Within GW (G0W0@r2SCAN), C20H17ClN2O4 (space group P1) (under 2 GPa) is found to have a theoretical band-gap energy of 5.40 eV.
BaTa2O6 (space group Pmma) (element: Li) was studied in HSE06 hybrid DFT, where its mean binding energy of lithium atoms in the host's interstices equals 0.04 eV, its average Li intercalation voltage equals 0.04 V, its volume increase of the Li-filled structure relative to the unfilled host equals 3.4 % and its theoretical Eg after Li filling equals 0.00 eV.
LiY4Se5 (space group I4/m) was studied in r2SCAN meta-GGA, where its T_vis of a 10 nm film equals 86 %, its bandwidth of hyperbolic dispersion equals 0.00 eV and its avg. Im ε_inter for λ from 800 to 2500 nm equals 12.
Within r2SCAN meta-GGA, PdAuSe4 (space group C2/m) is found to have a per-atom electron population of the occupied Pd(4d) states of 8.8, a mean energy of the filled palladium 4d states measured from the Fermi level of -3.98 eV, a per-atom electron population of the occupied Au(5d) states of 9.3, a mean energy of the filled gold 5d states measured from the Fermi level of -4.86 eV, a per-atom electron population of the occupied Se(4p) states of 4.3 and a mean energy of the filled selenium 4p states measured from the Fermi level of -3.69 eV.